DFT results

With DD-RSH-CAM with spin-orbit coupling, we obtain for Br6InNaRb2 (space group Fm-3m) a theoretical DD-RSH-CAM E_g(min. direct) − E_g(fundamental) of 0.00 eV.
Calculations on Ba3Se2Cl2 (space group R-3m) with DD-RSH-CAM with spin-orbit coupling yield a theoretical DD-RSH-CAM E_g(min. direct) − E_g(fundamental) of 0.21 eV.